Computed values

18R-tin diselenide was studied in rev-vdW-DF2, where its unit cell volume (hexagonal axes, Z = 9) equals 707.4 Å³ and its volume per atom equals 26.20 Å³.
Within r²SCAN, NbRuSi (space group P-6m2, no. 187) is found to have a unit cell volume of 44.31 Å³ and a number of formula units Z of 1.
Within PET-OMAD-S (machine-learned potential), ZnAuGe₂ (space group Pmn2₁, no. 31) (remark: doubtful: it relaxed to a cell whose proportions differ from the given one's by over 8%) is found to have a unit cell volume (8 atoms) of 142.7 Å³ and a volume per atom of 17.84 Å³.
MgCdHf2O6 (space group R3) was studied in DFT-LDA, where its unit cell volume (hexagonal axes) equals 352.7 Å³ and its number of atoms in the cell equals 30.
TlTeS (space group P1, no. 1) was studied in MS1, where its unit cell volume (Z = 2) equals 196.8 Å³ and its volume per atom equals 32.79 Å³.
Within DFT-LDA, Sn₂GeS₃ (space group Cm, no. 8) is found to have a unit cell volume (12 atoms) of 261.6 Å³.
Co11Pb4Si (space group Pm-3m) was studied in r²SCAN (remark: doubtful), where its unit cell volume equals 222.5 Å³ and its number of formula units Z equals 1.
MgBrI (space group P3m1, no. 156) was studied in PBE+D3(BJ), where its unit cell volume (3 atoms) equals 89.67 Å³.